Simulation summary

GaCrS<sub>3</sub> (gallium chromium sulfide) (No. 15) by r2SCAN → calculated least direct gap slope with log volume -1.20 eV, log moment slope with log volume 0.39, hydrostatic bulk modulus 84.3 GPa